Computed values

Crystal	Symmetry	System	Method	Result
MnGa2WO8	Cmmm	absolute temperature 300 K	r2SCAN+U	phononic part of the thermal conductivity for heat flow along the crystallographic a axis 8.9 W/m·K; lattice thermal conductivity along the b axis 5.4 W/m·K; lattice thermal conductivity along [001] 9.7 W/m·K
chromium antimony trisulfide	Pnma	absolute temperature 300 K	r2SCAN+rVV10	lattice thermal conductivity (kL) 4.0 W/m·K; phonon thermal conductivity of the isotopically pure crystal 4.1 W/m·K; lattice thermal conductivity at a grain size of 100 nm 2.9 W/m·K; thermal diffusivity of the lattice 2.2 mm²/s; isochoric heat capacity per unit volume 1.83 MJ/(m³ K); heat-capacity-weighted anharmonic linewidth-to-frequency ratio in percent 1.7